Formula; Space group; Case; Method; Cubic forces at classical thermal displacements percent of harmonic; Four phonon percent of heat carrying phonons scattering; Tunnelling percent of conductivity
Pr2Sn2O7; Fd-3m; at 300 K; r2SCAN; 14; 7; 7